DFT results

DFT-r2SCAN gives RaRuF6 (space group R-3m) an unsigned on-site spin magnetic moment (Ru, w/ SOC) of 1.19 μ_B.

r²SCAN+rVV10 predicts that K4U3TiS8 (space group R-3m) has an unsigned on-site spin magnetic moment (U, w/ SOC) of 2.23 μ_B and an unsigned on-site spin magnetic moment (Ti, w/ SOC) of 1.34 μ_B.

DFT-r2SCAN gives Ni4PdPt3 (space group P4/mmm) an unsigned on-site spin magnetic moment (Ni, w/ SOC) of 0.93 μ_B, an unsigned on-site spin magnetic moment (Pd, w/ SOC) of 0.29 μ_B, an unsigned on-site spin magnetic moment (Pt, w/ SOC) of 0.36 μ_B and a net spin moment with SOC of 4.80 μB per formula unit.

DFT-r2SCAN gives U2CuSb4 (space group P-4m2) an unsigned on-site spin magnetic moment (U, w/ SOC) of 2.29 μ_B.